Simulation summary

AlYO3 (space group R-3c, rhombohedral); HSE06+BSE; 589 nm refractive index with excitonic contributions included 2.080 [measured: AlYO3 (orthorhombic, Pnma): refractive index 1.938 (single crystal, at 589 nm, birefringent)]
Al4GaN5 (space group I-4, tetragonal), under uniaxial strain of +3% in the [110] direction, other dimensions fixed; G0W0+BSE; 589 nm refractive index with excitonic contributions included 2.278